First-principles data

Ge₄Hf₃Sb₄Sc (Amm2) by PBEsol → conventional cell volume 487.7 Å³, number of formula units Z 2
CFe₄ (Pm3̄m) by PET-OMat-S (machine-learned potential) → volume of the conventional unit cell (Z = 1) 53.22 Å³, volume per atom 10.64 Å³
N₁₃O₁₂YZr₁₅ (R3) by r2SCAN → conventional cell volume (hexagonal axes) 1589 Å³, number of formula units Z 3, volume per atom 12.92 Å³
D03 AlCu₃ by PBEsol+D3(BJ) → unit cell volume (Z = 4) 184.5 Å³, volume per atom 11.53 Å³
O₅SnZn₄ (Imm2) by MACE-MPA-0 (machine-learned potential) → conventional cell volume 272.9 Å³, number of atoms in the cell 20
Mg₂N₃Sb (C2/m) by r2SCAN → unit cell volume (24 atoms) 256.8 Å³, volume per atom 10.70 Å³
Ca2Hf5O12 (C2) by HSE06 → conventional cell volume (38 atoms) 494.8 Å³
B₂BeF₈ (I4̄2d) by r2SCAN → unit-cell volume 661.3 Å³, number of atoms in the cell 44